Computed values

When AgAuZn (space group P-6m2) is calculated with DFT (r2SCAN), the energy above hull is 48 meV/atom, the cohesive energy is 2.71 eV/atom, the states at Fermi level is 0.27 per eV per atom, the unenhanced Sommerfeld coefficient is 1.89 mJ/(mol K²), the density is 12.4 g/cm³ and the formation energy with spin-orbit coupling is -0.127 eV/atom.